Computed values

Crystal; Space group; System; Method; Remark; Result
Ti2Co3Si; P63/mmc; -; r²SCAN; -; compression modulus 222 GPa
α-B2O3; P3121; neutral O vacancy (site 2 of 2), 45-atom cell, B-rich; r²SCAN; -; defect formation enthalpy ΔHf 1.77 eV
Ba2SnTe3; C2/c; -; r2SCAN+rVV10 shifted to the HSE06 gap; -; "calculated E_onset − Eg 0.10 eV; photon energy at which the direct absorption coefficient reaches 10 μm⁻¹ 2.42 eV; direct contribution to the absorption coefficient at 589 nm 0.00 per μm; limiting efficiency of a 0.5-micrometre-thick solar cell based on the direct absorption spectrum 15.5 %"
CaV0.75Zr0.25O3; Pnma; random alloy; r2SCAN+U; -; "avg. NN spacing (V–O) 1.95 angstrom; avg. NN spacing (Zr–O) 2.07 angstrom"
In0.25Y0.75TaO4; P2/c; randomly mixed alloy; r²SCAN; -; "enthalpy of mixing 15.6 meV/atom; interaction parameter of mixing Ω_mix 0.499 eV per shared site; crystallographic density Dx 7.60 g cm⁻³; volume in excess of the Vegard's law prediction 1.3 %"
La5SnSe4; I4/m; -; r2SCAN+rVV10; -; "Fermi-level DOS projected onto La 5d orbitals (per eV per La atom) 0.66; Fermi-level DOS projected onto La 4f orbitals (per eV per La atom) 0.15; Fermi-level DOS projected onto Sn 5s orbitals (per eV per Sn atom) 0.004; Fermi-level DOS projected onto Sn 5p orbitals (per eV per Sn atom) 0.22; Fermi-level DOS projected onto Se 4p orbitals (per eV per Se atom) 0.055"
Ca3Pd7Zn2; R-3m; -; r²SCAN; -; "Drude plasma frequency 3.41 eV; Fermi-surface rms average of vF 4.88 ×10⁵ m/s; ρ·λ 21.6 ×10⁻¹⁶ Ω m²; lowest plasma frequency ωp 3.37 eV; largest principal plasma frequency 3.43 eV; ρλ along the most favorable axis 21.3 ×10⁻¹⁶ Ω m²"
SiPBr; Pmn2_1; -; r2SCAN+rVV10; -; "Si–Br nearest-neighbor distance 2.23 angstrom; Si–P nearest-neighbor distance 2.25 angstrom"
K4YU3S8; R-3m; -; r2SCAN+rVV10; -; "3p-projected electron count per K site in the occupied bands 6.0; centre of gravity of the occupied K 3p states with respect to the Fermi energy -15.19 eV; 4d-projected electron count per Y site in the occupied bands 1.7; 6d-projected electron count per U site in the occupied bands 2.1; 5f-projected electron count per U site in the occupied bands 3.1; centre of gravity of the occupied U 5f states with respect to the Fermi energy -0.62 eV"
Y4MgS5; I4/m; -; r²SCAN; -; "Drude plasma frequency 4.15 eV; Fermi-surface rms average of vF 6.29 ×10⁵ m/s; ρ·λ 19.5 ×10⁻¹⁶ Ω m²; lowest plasma frequency ωp 3.54 eV; largest principal plasma frequency 5.16 eV; ρλ along the most favorable axis 13.6 ×10⁻¹⁶ Ω m²"
KNbO3; R-3; -; PBEsol+DMFT; -; "largest paramagnetic-state d-shell local moment at long times 0.055 μ_B; largest instantaneous d-shell moment m_inst 1.359 μ_B"
ZrRh2Zn; P4/mmm; -; r²SCAN; -; "L* value 76; CIELAB a* (+ red, − green) 2; color parameter b* 5; chroma (C*ab) 6"
K2HoErTe4; P2/m; -; r2SCAN+rVV10; -; atomic volume 34.4 Å^3/atom
Bi2CuMnSe5; Cmc2_1; -; r2SCAN+rVV10; -; "Fermi-level DOS projected onto Bi 6s orbitals (per eV per Bi atom) 0.009; Fermi-level DOS projected onto Bi 6p orbitals (per eV per Bi atom) 0.048; Fermi-level DOS projected onto Cu 3d orbitals (per eV per Cu atom) 0.46; Fermi-level DOS projected onto Mn 3d orbitals (per eV per Mn atom) 0.38; Fermi-level DOS projected onto Se 4p orbitals (per eV per Se atom) 0.41"
La2CuAlS5; Cmc2_1; -; r2SCAN + SOC; -; "intrinsic a-axis conductivity per unit relaxation time (σa/τ) at T = 900 K 0.0022 ×10¹⁸ per Ω m s; b-axis electrical conductivity per relaxation time σ/τ of the undoped material at 900 K 0.00089 ×10¹⁸ per Ω m s; intrinsic c-axis conductivity normalised by the relaxation time τ at 900 K 0.0012 ×10¹⁸ per Ω m s"
PtSnS; Pca2_1; -; r²SCAN; -; "electron Fröhlich parameter αe 0.183; electron polaron binding energy 4.3 meV; effective mass of the electron polaron 0.23 m0; average LO phonon energy 24 meV"
Zr5GeSb3; P63/mcm; -; PBEsol + SOC; -; "superconducting gap Δ 0.026 meV; London penetration depth λL 91 nm; coherence length ξ 1900 nm; renormalized Sommerfeld coefficient γ0(1 + λep) 15 mJ/(K² mol of formula units); spin-summed Fermi-level DOS 0.51 per eV per atom; plasma frequency ωp 2.5 eV"
Au4AgCu2Sn5; P3m1; neutral Au monovacancy (VAu) (site 4 of 4), 36 atoms per supercell, pure elements as reference; optPBE-vdW; doubtful: it includes the strain energy of another functional's geometry; defect formation enthalpy ΔHf 0.36 eV
V2P3O10; P2_1/m; -; r2SCAN+U; -; me* along b 1.8 m0
BaCuO2; P3_121; neutral Cu monovacancy (VCu), 36 atoms per supercell, pure elements as reference; r2SCAN+D3(BJ)-ATM; doubtful: it includes the strain energy of another functional's geometry; defect formation enthalpy ΔHf 1.62 eV
Sc6AgAl3; P21/m; -; r²SCAN; -; "3d-projected electron count per Sc site in the occupied bands 1.9; centre of gravity of the occupied Sc 3d states with respect to the Fermi energy -1.36 eV; 4d-projected electron count per Ag site in the occupied bands 9.7; centre of gravity of the occupied Ag 4d states with respect to the Fermi energy -5.32 eV; 3p-projected electron count per Al site in the occupied bands 2.6; centre of gravity of the occupied Al 3p states with respect to the Fermi energy -2.23 eV"
MnV2S6; C2/m; -; r2SCAN+rVV10; -; atomic volume 18.3 Å^3/atom
ordered Cs0.5Rb0.5K2TeH; I4/mmm; -3% [110] uniaxial strain; PBEsol; -; "E(ε) − E(0) 2.713 meV/atom; axial stress under uniaxial loading (tensile positive) -0.913 GPa"
BaSrLaBiO6(001); P-1; outermost layer O, subsurface BaSr, O and 2 O, from the bulk band edges; HSE06; -; surface IP 5.10 eV
VMnAl2; F-43m; -2% uniaxial strain along [110]; PBEsol; without LO-TO splitting; highest Γ-point phonon frequency 429 cm⁻¹
orthorhombic SrGe2; -; -; HSE06; -; calculated energy band gap 0.77 eV
cubic LuPd(100)/cubic FeS2(100) interface; -; -; r2SCAN+rVV10; -; "shortest nearest-neighbour distance across the interface 2.46 angstrom; interfacial dipole energy -1.08 eV"
Na3Tl3SnCl8; R-3m; -; r²SCAN; -; r2SCAN band gap without spin-orbit coupling 2.62 eV
Y3Pt4In7; C2/m; -; r²SCAN; -; "reflectivity for light of wavelength 450 nm 50 %; reflectivity for light of wavelength 550 nm 59 %; reflectivity for light of wavelength 633 nm 64 %; reflectivity for light of wavelength 650 nm 64 %"
Ho2Fe17C3; R-3m; -; r²SCAN; -; E_f -0.07 eV atom⁻¹
CaMg2CrN4; Pmn2_1; -; r2SCAN shifted to the HSE06 gap; -; "long-wavelength refractive index 2.41; ε∞ 5.80; n(589 nm) 2.60; optical anisotropy Δn in the long-wavelength limit 0.026; optical birefringence at 589 nm 0.036; Vd 7.8"
Pt3Cu2Al3; P4mm; -; r²SCAN; -; near-Fermi-level density of states (DOS, window half-width ≈ 0.4 eV) 0.352 states/eV per atom